Computed values

Q: What does PBEsol+DMFT give for tetragonal TaCo$_6$Al (P4/mmm)?
A: The Sommerfeld constant is 56.104 mJ/(mol K²).

Task: estimate the PBEsol+DMFT result for tetragonal RuCrIr$_6$ (P4/mmm) (remark: not the ground state).
Answer: Sommerfeld constant 26.664 mJ/(mol K²)

Q: What does PBEsol+DMFT give for tetragonal ZrIrRhIn (I$\bar{4}$m2)?
A: The Sommerfeld constant is 2.604 mJ/(mol K²).

Task: estimate the PBEsol+DMFT result for monoclinic Ag$_4$Ni (C2/m).
Answer: Sommerfeld constant 11.880 mJ/(mol K²)

Task: estimate the PBEsol+DMFT result for anti-CdI2-type Ti2O (P-3m1) (-0.5% uniaxial strain along [0001]).
Answer: Sommerfeld constant 2.904 mJ/(mol K²)

Q: What does PBEsol+DMFT give for tetragonal Ti$_3$RhZn$_2$ (P4mm)?
A: The Sommerfeld constant is 10.452 mJ/(mol K²).

Q: What does PBEsol+DMFT give for HfTaNb (P3m1)?
A: The Sommerfeld constant is 9.921 mJ/(mol K²).

Q: What does PBEsol+DMFT give for monoclinic Ca$_3$Co$_4$Ga$_2$ (C2/m)?
A: The Sommerfeld constant is 103.05 mJ/(mol K²).